{"formula": "Ti2Pt2Ag", "sg": "P4/mbm", "xc": "r²SCAN", "bulk resistivity times mean free path along the axis where the product is largest [×10⁻¹⁶ Ω m²]": 20.1, "current spin polarization [%]": 11}
{"formula": "Au5SnGe", "sg": "P4/mmm", "xc": "r²SCAN", "energy width ΔE of the hyperbolic window [eV]": 0.00, "avg. Im ε_inter for λ from 800 to 2500 nm": 42}
{"formula": "silver(111) in contact with calcium carbonate (10−14) (calcite structure)", "xc": "r2SCAN+rVV10 with HSE06 band edges", "electron injection barrier [eV]": 3.66}
{"formula": "Ir₅MnTi₆", "sg": "#65", "xc": "r²SCAN", "Drude plasma energy ħΩ_p [eV]": 4.51, "rms band velocity at the Fermi level [×10⁵ m/s]": 3.95, "resistivity–mean free path product (ρλ) [×10⁻¹⁶ Ω m²]": 10.5, "minimum plasma frequency [eV]": 3.49, "max. plasma freq. [eV]": 5.99, "ρλ product along the best axis [×10⁻¹⁶ Ω m²]": 6.03}
{"formula": "SiC", "sg": "P42/mnm", "xc": "r²SCAN", "softest optical mode frequency at q = 0 (negative if unstable) [1/cm]": 154.9}
{"formula": "Bi₂Ga₃In₈", "sg": "#12", "xc": "r²SCAN", "E_form [eV/atom]": 0.1}
{"formula": "In₂C₃N₆", "sg": "#167", "case": "vacancy on the In sublattice (VIn)", "xc": "r2SCAN with HSE06 band edges", "ε(3-/2-) − Ev [eV]": 2.32, "Ec − ε(3-/2-) [eV]": 1.05}
{"formula": "KNaH₄N₆O₁₈", "sg": "#1", "xc": "r2SCAN+rVV10", "bulk modulus [GPa]": 18}
{"formula": "Sn₁₀PtPd₄", "sg": "#166", "xc": "r²SCAN", "imaginary dielectric function ε2 (interband only) at 0.5 eV": 47, "imaginary dielectric function ε2 (interband only) at 0.75 eV": 31, "imaginary dielectric function ε2 (interband only) at 1 eV": 20, "imaginary dielectric function ε2 (interband only) at 1.25 eV": 17, "imaginary dielectric function ε2 (interband only) at 1.5 eV": 22, "imaginary dielectric function ε2 (interband only) at 2 eV": 31}
{"formula": "Ga₄PtPd₃Ba₂", "sg": "#115", "xc": "r²SCAN", "energy width ΔE of the hyperbolic window [eV]": 0.00, "avg. Im ε_inter for λ from 800 to 2500 nm": 41}
{"formula": "Ba₂N₂I", "sg": "#15", "xc": "HSE06", "E_form [eV/atom]": -1.0}
{"formula": "CdHg₂S₃", "sg": "#9", "xc": "r2SCAN + spin-orbit coupling", "remark": "The undoped crystal's own electrons and holes change the coefficient by 10 μV/K or more up to 10¹⁹ per cm³ at 600 K and up to 10¹⁹ at 900 K, and the second set's often at heavier doping and lower temperature too. Those values, of which some even have their sign reversed, hang on the gap, and on giving electrons and holes the same relaxation time. r2SCAN usually makes a gap too narrow. HSE06 gives these bands a gap of 0.94 eV", "intrinsic Seebeck coefficient at 300 K with DOS scattering [uV/K]": -499, "intrinsic Seebeck coefficient at 600 K with DOS scattering [uV/K]": -221, "intrinsic Seebeck coefficient at 900 K with DOS scattering [uV/K]": -140}
{"formula": "ZrAlSb2", "sg": "Amm2", "xc": "r²SCAN", "unit cell dimension a [Å]": 4.134, "b-axis length [Å]": 3.950, "length of lattice vector c [Å]": 11.27, "ρ [g/cm^3]": 6.530, "average nearest-neighbour interatomic distance [Å]": 2.792}
{"formula": "AsTe glass", "xc": "r2SCAN+rVV10", "remark": "a learned potential made the glass", "mass density [g/cm^3]": 5.349, "Young's modulus [GPa]": 19.978, "mean coordination number (MCN)": 2.553, "average bond length [Å]": 2.633, "formation energy per atom [eV/atom]": 0.122}
{"formula": "SnPdLa", "sg": "#62", "xc": "r²SCAN", "imaginary dielectric function ε2 (interband only) at 3 eV": 9.7, "imaginary dielectric function ε2 (interband only) at 5 eV": 9.4}
{"formula": "IrPtZn6", "sg": "Fmmm", "xc": "r²SCAN", "partial DOS of Ir 5d states at EF per eV and Ir atom": 0.48, "partial DOS of Pt 5d states at EF per eV and Pt atom": 0.18, "partial DOS of Zn 3d states at EF per eV and Zn atom": 0.010}